Computed values

TiAgZnIn (P4mm, no. 99) / r2SCAN / electrons per atom (filled shells, Ti 3d) 3.1 / band centre from the Fermi level (filled shells, Ti 3d) -1.63 eV / electrons per atom (filled shells, Ag 4d) 9.8 / band centre from the Fermi level (filled shells, Ag 4d) -5.35 eV / electrons per atom (filled shells, Zn 3d) 10 / band centre from the Fermi level (filled shells, Zn 3d) -7.57 eV
cubic perovskite neodymium aluminum oxide, holes / r²SCAN with spin–orbit coupling / Seebeck coefficient at 300 K (doping 1e+18 per cm³) 639 μV/K / Seebeck coefficient at 300 K (doping 1e+19 per cm³) 442 μV/K / Seebeck coefficient at 300 K (doping 1e+20 per cm³) 250 μV/K / Seebeck coefficient at 300 K (doping 1e+21 per cm³) 95 μV/K